DFT results

| crystal | space group | case | experiment | method | result |
|---|---|---|---|---|---|
| monoclinic Ge₄Pb₅Si₇ | Pm | - | - | BEEF-vdW | average DOS within approximately ±0.4 eV of the Fermi level 0.223 states/eV per atom |
| tetragonal calcium copper oxide CaCuO₂ | P4/mmm | In-on-Ca substitution, 1 in 8 | - | TM | average DOS within approximately ±0.4 eV of the Fermi level 0.168 states/eV per atom |
| orthorhombic intermetallic Ti₄LiCu | Cmmm | - | - | r2SCAN+SOC | average DOS within approximately ±0.4 eV of the Fermi level 0.731 states/eV per atom |
| trigonal intermetallic Hf₆NbSn₂ | P31m | - | - | r2SCAN | average DOS within approximately ±0.4 eV of the Fermi level 0.666 states/eV per atom |
| CoO | Cmc21 | - | CoO (Fm-3m): ordered moment = 3.8 μB (for Co, bulk) | PBEsol | average DOS within approximately ±0.4 eV of the Fermi level 0.838 states/eV per atom; highest Γ-point phonon frequency of the simulation cell 515.0 cm⁻¹; maximum atom-resolved spin moment 1.880 μB |
| Ta4Cr3 | P6/mmm | neutral Ta vacancy (14-fold site), 28-atom cell | - | HSE06 | average DOS within approximately ±0.4 eV of the Fermi level 0.578 states/eV per atom |
| cubic platinum bismuth selenide Pt₃Bi₂Se₂ | I2₁3 | Pb-on-Pt substitution, 1 in 12 | - | r2SCAN+SOC | average DOS within approximately ±0.4 eV of the Fermi level 0.350 states/eV per atom |
| rhombohedral Al₇As₃Bi₂P₂ | R3m | +1.6% biaxial strain in the (0001) plane, other dimensions held | - | PBEsol | average DOS within approximately ±0.4 eV of the Fermi level 0.086 states/eV per atom; strain energy per atom 5.509 meV atom⁻¹; average in-plane stress (σ_xx + σ_yy)/2 (tensile > 0) 2.224 GPa |